Simulation summary

When SrYCuTe3 (space group Cmcm) is calculated with r²SCAN+rVV10, the elastic constant C11 is 94.0 GPa, the elastic constant C12 is 30.9 GPa, the elastic constant C13 is 18.1 GPa, the elastic constant C22 is 65.2 GPa, the elastic constant C23 is 27.2 GPa and the elastic constant C33 is 81.8 GPa.

When chalcopyrite ZnSiP2 (space group I-42d) (at 300 K) is calculated with r²SCAN, the frequency below which phonons contribute 50% of κ_L is 49 1/cm and the frequency below which phonons contribute 90% of κ_L is 107 1/cm.

When Zr2Ni2IrPtAl2 (space group P-4m2) is calculated with r²SCAN, the D(E_F) with spin-orbit interaction is 0.36 per eV per atom and the cohesive energy with SOC is 5.70 eV atom⁻¹.

When LaCO3F (space group P-62m) (+3.6% [0001]/[11-20] shear strain) is calculated with r²SCAN, the lowest optical phonon frequency at Γ (imaginary shown as negative) is 54.76 1/cm, the average high-frequency dielectric constant is 3.105 and the directionally averaged long-wavelength refractive index is 1.762.